First-principles data

With r²SCAN, we obtain for BaCa(CO3)2 (P321) (at 300 K) an isotopically pure lattice thermal conductivity of 1.5 W/(m K), a κ_L at 100 nm grain size of 1.3 W/(m K) and a ρc_v of 2.02 MJ/(m³ K).